formula & symmetry & method & result \\
\hline
BiIrS & Pca2_1, #29 & DFT (r2SCAN) & DOS effective mass m_d* of the conduction band 1.0 mₑ; effective DOS N_c (T = 300 K) 2.6e+19 cm^-3; E_CB2 − E_CB1 0.00 eV; effective hole mass 0.60 mₑ; hole DOS mass m_dh 1.6 mₑ; N_V (300 K) 5.1e+19 cm^-3 \\
Ag5Zn2F12 & C2/m, #12 & DFT (r2SCAN) & DOS effective mass m_d* of the conduction band 5.8 mₑ; effective DOS N_c (T = 300 K) 3.5e+20 cm^-3; energy separation to the next conduction band of the same spin 0.00 eV; effective hole mass 41 mₑ; hole DOS mass m_dh 21 mₑ; N_V (300 K) 2.4e+21 cm^-3 \\